DFT results

| Formula | Symmetry | Method | Result |
|---|---|---|---|
| rhombohedral NaSr₃PtO₆ (sodium strontium platinum oxide) | R-3c, no. 167 | r²SCAN | mean Bader charge (Na) 0.86 e; mean Bader charge (Sr) 1.60 e; mean Bader charge (Pt) 1.66 e; mean Bader charge (O) -1.22 e |
| orthorhombic intermetallic MnRuIr₄ | Pmmm, no. 47 | r²SCAN | mean Bader charge (Mn) 0.89 e; mean Bader charge (Ru) 0.29 e; mean Bader charge (Ir) -0.30 e |
| tetragonal intermetallic Ir₃Pd | I4/mmm, no. 139 | r²SCAN | mean Bader charge (Ir) -0.02 e; mean Bader charge (Pd) 0.07 e |
| La3YRu2 | C2/m | r²SCAN | mean Bader charge (La) 1.00 e; mean Bader charge (Y) 1.38 e; mean Bader charge (Ru) -2.19 e |
| monoclinic Ti₂IrTe₆ (titanium iridium telluride) | C2/m, no. 12 | r2SCAN+rVV10 | mean Bader charge (Ti) 1.47 e; mean Bader charge (Ir) -0.41 e; mean Bader charge (Te) -0.42 e |
| ScZn2Al | P4/mmm | r²SCAN | mean Bader charge (Sc) 1.40 e; mean Bader charge (Zn) -0.69 e; mean Bader charge (Al) -0.03 e |
| rhombohedral intermetallic V₉W₄ | R-3m, no. 166 | r²SCAN | mean Bader charge (V) 0.32 e; mean Bader charge (W) -0.72 e |
| monoclinic MgAl₂TeO₆ | C2/c, no. 15 | r²SCAN | mean Bader charge (Mg) 1.77 e; mean Bader charge (Al) 2.57 e; mean Bader charge (Te) 2.44 e; mean Bader charge (O) -1.56 e |
| trigonal Ba₃Bi₂FeO₉ (barium bismuth iron oxide) | P-3m1, no. 164 | r2SCAN+U | mean Bader charge (Ba) 1.60 e; mean Bader charge (Bi) 2.37 e; mean Bader charge (Fe) 1.94 e; mean Bader charge (O) -1.27 e |
| LiAmF4 | I41/a | r²SCAN | mean Bader charge (Li) 0.92 e; mean Bader charge (Am) 2.33 e; mean Bader charge (F) -0.81 e |
| monoclinic C₇H₈ClN₃O₄S₂ | P2₁, no. 4 | r2SCAN+rVV10 | mean Bader charge (C) 0.16 e; mean Bader charge (H) 0.30 e; mean Bader charge (O) -1.39 e; mean Bader charge (N) -1.38 e; mean Bader charge (S) 3.21 e; mean Bader charge (Cl) -0.20 e |
| monoclinic Rb₂LiBP₂ | C2/m, no. 12 | r2SCAN+rVV10 | mean Bader charge (Rb) 0.77 e; mean Bader charge (Li) 0.88 e; mean Bader charge (B) -1.09 e; mean Bader charge (P) -0.66 e |